- trigonal Cs3TlHg2Br8 in No. 164: r²SCAN+rVV10 shortest Hg–Br bond length 2.52 Å, shortest Tl–Br bond length 3.08 Å, shortest Cs–Br bond length 3.44 Å
- monoclinic B13N2 in No. 12: r²SCAN shortest B–N bond length 1.45 Å, nearest-neighbour spacing d(B–B) 1.70 Å
- tetragonal Mn2Ni9Ga in No. 123: r²SCAN shortest Ni–Ga bond length 2.49 Å, nearest-neighbour spacing d(Ni–Ni) 2.49 Å, shortest Mn–Ni bond length 2.51 Å
- LaAuO2 in Immm: r²SCAN shortest Au–O bond length 2.01 Å, shortest La–O bond length 2.37 Å
- orthorhombic CoF3 in No. 21: r²SCAN+U shortest Co–F bond length 1.83 Å
- Ba2Pd5Ag5 in Pmmm: r²SCAN shortest Pd–Ag bond length 2.75 Å, nearest-neighbour spacing d(Ag–Ag) 2.79 Å, shortest Ba–Ag bond length 3.22 Å
- orthorhombic Hf2RhIr in No. 63: r²SCAN shortest Hf–Ir bond length 2.68 Å, shortest Hf–Rh bond length 2.73 Å
- tetragonal ScIr4Ga3 in No. 123: r²SCAN shortest Ir–Ga bond length 2.60 Å, shortest Sc–Ir bond length 2.72 Å
- Bi4Sb2S9 in C2/c: r²SCAN+rVV10 shortest Sb–S bond length 2.51 Å, shortest Bi–S bond length 2.62 Å
- monoclinic SnTeSe in No. 12: r²SCAN+rVV10 shortest Sn–Se bond length 2.71 Å, shortest Sn–Te bond length 2.93 Å
- rhombohedral NaCeIn2I6 in No. 146: r²SCAN+U shortest Ce–I bond length 3.14 Å, shortest Na–I bond length 3.19 Å, shortest In–I bond length 3.46 Å
- triclinic BiNiCrO5 in No. 2: r²SCAN+U shortest Cr–O bond length 1.66 Å, shortest Ni–O bond length 2.03 Å, shortest Bi–O bond length 2.12 Å